Calculated properties

DFT (PBE) predicts that calcium tin sulfide (CaSnS3) (R3m) has a conventional cell volume (hexagonal axes) of 348.3 Å³ and a number of formula units Z of 3.